r2SCAN+rVV10 predicts that TlIrZrMg [F-43m] has a m<sub>e</sub>* of 1.07 m_e.

r2SCAN gives ScRuIn5 [P4/mmm] an E<sub>f</sub> of -0.32 eV atom⁻¹.

r2SCAN predicts that Au<sub>2</sub>Sr [Imma] has a PDOS(E<sub>F</sub>) of strontium 4d orbitals per eV per atom of Sr of 0.30 and a PDOS(E<sub>F</sub>) of gold 5d orbitals per eV per atom of Au of 0.042.

r2SCAN+rVV10 gives cubic V<sub>3</sub>Sn (100) deposited on β-Mo<sub>2</sub>N (001) a work of separation W<sub>sep</sub> of 3.74 J m-2, a minimum distance across the interface d<sub>min</sub> of 1.92 angstrom and a contact potential difference V<sub>CPD</sub> of -0.125 eV.